Calculated properties

We ran r2SCAN on Sc5O6 (space group C2/m) and found that its cell volume V is 254.5 Å³, its number of formula units Z is 2 and its volume per atom is 11.57 Å³.